formula & symmetry & theory & result \\
\hline
ordered CdS$_{0.5}$Te$_{0.5}$ & P3m1 & DFT-r2SCAN & unit cell volume (4 atoms) 120.8 Å³ \\
AuCu & Pmmn & vdW-DF3-opt1 & unit cell volume (Z = 2) 57.84 Å³ \\
LaGa3Al & I4mm & DFT (LDA) & unit cell volume (10 atoms) 197.1 Å³; volume per atom 19.71 Å³ \\
K$_2$MoCl$_4$Br$_2$ & C2/m & PET-OMat-S (machine-learned potential) & unit cell volume (18 atoms) 546.5 Å³ \\